Computed values

compound; space group; theory; result
CuPtMo₆; Pm3̄; LDA; volume of the conventional unit cell (8 atoms) 115.7 Å³
SiP; P-3m1; r²SCAN+rVV10; "volume of the conventional unit cell 82.63 Å³; number of atoms in the cell 4"
IrHf₆Sb₂; P6̄2m; r2SCAN; "volume of the conventional unit cell 189.6 Å³; number of atoms in the cell 9"
delafossite CuYO₂; R3̄m; AM05; "volume of the conventional unit cell (hexagonal axes) 182.9 Å³; number of atoms in the cell 12"
L12 FeNi₃; -; MACE-MPA-0 (machine-learned potential); "volume of the conventional unit cell 44.64 Å³; number of atoms in the cell 4; volume per atom 11.16 Å³"
Ru₂Co; P3̄m1; MACE-MPA-0 (machine-learned potential); "volume of the conventional unit cell (3 atoms) 39.42 Å³; volume per atom 13.14 Å³"
fluorite-type HgF₂; -; MACE-MPA-0 (machine-learned potential); volume of the conventional unit cell (12 atoms) 182.3 Å³
Al₄GaAs₂Sb₃; Cm; LDA; "volume of the conventional unit cell 515.0 Å³; number of formula units Z 2"
BaCsP; F4̄3m; PBEsol; volume of the conventional unit cell (Z = 4) 479.2 Å³
CoBe₄CuO₆; R3̄m; r²SCAN+U; "volume of the conventional unit cell (hexagonal axes, 36 atoms) 281.2 Å³; volume per atom 7.810 Å³"
HfSc₅N₄; C2/m; r2SCAN; "volume of the conventional unit cell 279.6 Å³; number of formula units Z 2; volume per atom 13.98 Å³"
ordered K₁.₅Na₀.₅Se; P4̄m2; LDA; "volume of the conventional unit cell 194.0 Å³; number of atoms in the cell 6; volume per atom 32.33 Å³"
CCl₂F₃I; Cmce; r²SCAN+D3(BJ); "volume of the conventional unit cell 1177 Å³; number of formula units Z 8"
SrGaGe; P63/mmc; rev-vdW-DF2; volume of the conventional unit cell (12 atoms) 299.0 Å³
MgZn3Se3Te; P3m1; PET-OMAD-S (machine-learned potential); "volume of the conventional unit cell 197.8 Å³; number of formula units Z 1"
pyrite-type PdSb₂; -; r2SCAN; "volume of the conventional unit cell 277.8 Å³; number of atoms in the cell 12"
HfAl₂MgO₆; R3; r2SCAN; "volume of the conventional unit cell (hexagonal axes, Z = 3) 291.1 Å³; volume per atom 9.703 Å³"
Al₅Ir; P4/mmm; r2SCAN; "volume of the conventional unit cell 91.81 Å³; number of formula units Z 1"
ordered GaTe₀.₂₅S₀.₂₅Se₀.₅; P3m1; r²SCAN+D3(BJ); volume of the conventional unit cell (8 atoms) 201.2 Å³
Ga₅Li₃N₆; Cm; HSE06; volume of the conventional unit cell (Z = 4) 585.8 Å³
GaZnIr₂Sr₂; Ibam; r2SCAN; "volume of the conventional unit cell 537.4 Å³; number of atoms in the cell 24; volume per atom 22.39 Å³"
FeAg₂SbC₂O₄F₁₂; Cm; r²SCAN+rVV10; "volume of the conventional unit cell 697.4 Å³; number of formula units Z 2"
BiPbAsSe₅; P1̄; PBEsol; "volume of the conventional unit cell 427.6 Å³; number of formula units Z 2; volume per atom 26.72 Å³"
Ga₂Hf₂Y; P4/mbm; r2SCAN; "volume of the conventional unit cell 206.4 Å³; number of formula units Z 2"